Crystal  Symmetry  Functional  Result
anglesite (PbSO4)  Pnma  r2SCAN meta-GGA  average QTAIM charge of Pb 1.62 e; average QTAIM charge of S 4.06 e; average QTAIM charge of O -1.42 e
Ba2PtBi3  Fmmm  r²SCAN+rVV10  average QTAIM charge of Ba 1.31 e; average QTAIM charge of Pt -1.08 e; average QTAIM charge of Bi -0.51 e
Na4SnS4  P-421c  r2SCAN meta-GGA  average QTAIM charge of Na 0.86 e; average QTAIM charge of Sn 1.58 e; average QTAIM charge of S -1.25 e
RbLiCu2Cl4  I222  r²SCAN+rVV10  average QTAIM charge of Rb 0.86 e; average QTAIM charge of Li 0.90 e; average QTAIM charge of Cu 0.55 e; average QTAIM charge of Cl -0.72 e
Tl3La3US8  R-3m  r²SCAN+rVV10  average QTAIM charge of Tl 0.61 e; average QTAIM charge of La 1.91 e; average QTAIM charge of U 2.12 e; average QTAIM charge of S -1.21 e
Cs6Dy21S34Cl  C2/m  r²SCAN+rVV10  average QTAIM charge of Cs 0.84 e; average QTAIM charge of Dy 1.95 e; average QTAIM charge of S -1.33 e; average QTAIM charge of Cl -0.85 e
Ba2Tb2Cu2Ti2O11  P4/mmm  r²SCAN+U  average QTAIM charge of Ba 1.58 e; average QTAIM charge of Tb 2.23 e; average QTAIM charge of Cu 1.10 e; average QTAIM charge of Ti 2.37 e; average QTAIM charge of O -1.32 e
Sr2MgRhO6  I4/m  r2SCAN meta-GGA  average QTAIM charge of Sr 1.64 e; average QTAIM charge of Mg 1.76 e; average QTAIM charge of Rh 2.01 e; average QTAIM charge of O -1.17 e
C10H10ClN3O2S  P-1  r²SCAN+rVV10  average QTAIM charge of C 0.24 e; average QTAIM charge of H 0.10 e; average QTAIM charge of O -0.52 e; average QTAIM charge of N -0.73 e; average QTAIM charge of S 0.19 e; average QTAIM charge of Cl -0.32 e
Hf5Al11  P4mm  r2SCAN meta-GGA  average QTAIM charge of Hf 0.65 e; average QTAIM charge of Al -0.30 e
Pd8GeTe2  C2/m  r2SCAN meta-GGA  average QTAIM charge of Pd -0.14 e; average QTAIM charge of Ge 0.52 e; average QTAIM charge of Te 0.30 e
Pd3CuAs  P21/m  r2SCAN meta-GGA  average QTAIM charge of Pd -0.12 e; average QTAIM charge of Cu 0.22 e; average QTAIM charge of As 0.13 e